| compound | space group | method | result | experimental value |
|---|---|---|---|---|
| SrB2Se4 | R-3 | r2SCAN+rVV10 | shear modulus 9.7 GPa; elastic modulus (E) 26.0 GPa; Poisson ratio 0.35; density 3.98 g cm⁻³; bulk modulus 23.5 GPa; A_U 6.0 | - |
| SrCaAg2 | P4/mmm | r2SCAN meta-GGA | n(Ag 4d) per atom summed over filled states 9.9; normalized first moment of the occupied Ag 4d projected density of states about E_F -4.99 eV | - |
| WMo2TaO8 | P2/m | r2SCAN meta-GGA | E_f -2.2 eV atom⁻¹ | - |
| GeSeS | C2/m | r2SCAN+rVV10 | density 3.69 g cm⁻³; energy of cohesion 3.59 eV atom⁻¹ | GeSeS (α): density = 4 g/cm³ |